[r2SCAN] rhombohedral ReCdF6 in R-3: net magnetization = 0.0 Bohr magnetons per atom
[r²SCAN+U] trigonal Mo2SrBa3O9 in P-3m1: net magnetization = 0.0 Bohr magnetons per atom
[WC] HfFeAs in P-62m (remark: not the ground state): net magnetization = 0.3 Bohr magnetons per atom
[r2SCAN] YSc2Rh in Pnma: net magnetization = 0.1 Bohr magnetons per atom